Calculated properties

Compound & Space group & System & Theory & Remark & Result \\
\hline
CeAu₂Ga₂ & I4/mmm & - & OFR2 & doubtful & density of electronic states g(E) within roughly 0.2 eV on either side of the Fermi level 0.897 states/eV per atom; largest single-site spin moment (m_max) 0.854 μB \\
orthorhombic BaNb₂O₆ & C222₁ & - & r²SCAN & - & u_rms(Ba) along a at 298 K 0.081 Å; Ba rms displacement from equilibrium along b, ⟨u_b²⟩^(1/2), at 298 K 0.104 Å; root-mean-square displacement of barium along the c axis at 298 K 0.107 Å; u_rms(Nb) along a at 298 K 0.065 Å; Nb rms displacement from equilibrium along b, ⟨u_b²⟩^(1/2), at 298 K 0.067 Å; root-mean-square displacement of niobium along the c axis at 298 K 0.073 Å \\
W₂Os₃Ir₃ & P2₁/m & (001) surface plane, slab: large & RPBE & - & RPBE-calculated nitrogen adsorption energy ΔE_N* -1.01 eV; RPBE-calculated oxygen adsorption energy ΔE_O* -0.13 eV; difference in energy of adsorption (N minus O) at the GGA-RPBE level -0.88 eV \\
RuAl₅ & P3̄m1 & - & rev-vdW-DF2 & - & average volume per atom 16 A^3/atom \\
RuIr₄ & R3̄m & - & r²SCAN & - & lowest zone-center optical phonon frequency (negative if imaginary) 80.62 cm-1 \\
TiNbTe₄ & C2/m & - & r2SCAN+rVV10 & - & absorption cross section per particle volume (C_abs/V) for a small sphere immersed in water, 400 to 700 nm 15 μm²/μm³; absorption cross section per particle volume (C_abs/V) for a small sphere immersed in water, 700 to 1350 nm 7.2 μm²/μm³ \\
HgInAsSe & R3m & C on As's site, in the growth that favours it most & r2SCAN+rVV10 with HSE06 band edges & - & defect formation enthalpy with the Fermi energy at midgap 3.59 eV \\
MnHgTe₂ & R3̄m & (112̄0) surface plane, 3.8 Å thick film & HSE & - & total magnetic moment per atom 1.2 μ_B/atom \\
CaCu2O3 & Cmmm & - & HSE12 & - & theoretical energy gap 0.0 eV \\
C₈H₅ClIN₃ & Pna2₁ & - & r2SCAN+rVV10 & - & magnitude of the Cl quadrupole coupling constant 69.1 MHz; highest-frequency Cl NQR line 34.6 MHz \\
AgSn & P6₃/mmc & - & r²SCAN & - & (ρλ)_max (worst transport axis) 12.1 ×10⁻¹⁶ Ω m² \\
Sr2Pt3GaAl4 & P-4m2 & - & r²SCAN & - & theoretical SOC-corrected band gap 0.00 eV \\